First-principles data

1. LaPd6Si4 [#187]: r²SCAN heat of formation -0.79 eV atom⁻¹
2. CuCd2GaTe4 [I-42m]: r²SCAN cell volume per atom 31.1 Å³/atom
3. příbramite (copper antimony diselenide), copper on the antimony site, defect formation energy minimized over growth conditions: r2SCAN+rVV10 with HSE06 band edges (remark: further charges may be stable) defect formation enthalpy with the Fermi energy at midgap 0.22 eV
4. Ba2Pt4AgSb3 [#115]: r²SCAN DOS at the Fermi level (SOC included) 0.42 per eV per atom
5. Hf2TaSe3Te3 [#156]: HSE06+D3(BJ) average DOS within approximately ±0.4 eV of the Fermi level 0.287 states/eV per atom
6. V2GeAs [#11], double counting: fixed, bands: pbesol, kelvin: 600: PBEsol+DMFT at 600 K with a fixed double counting smaller of the magnetic-ion shares of the valence and conduction band edge states in DMFT, taken as 0 when no gap exists or a wide band sets it 0.00 %
7. BeCdSn2As4 [#121]: r2SCAN+rVV10 elastic shear modulus 35.2 GPa, elastic modulus 89.4 GPa, ν 0.27, theoretical density 5.53 g cm⁻³, bulk modulus B 64.5 GPa, A^U 0.56
8. Rb2SeCl4IBr [#107]: r²SCAN CBM effective mass 0.46 mₑ